AlGa$_5$N$_6$ in Cm was studied in PET-OMAD-S (machine-learned potential), where its unit cell volume (Z = 2) equals 269.5 Å³.
MgZr2N3Cl in P4/mmm was studied in AM05, where its volume of the unit cell equals 95.21 Å³, its number of formula units Z equals 1 and its volume per atom equals 13.60 Å³.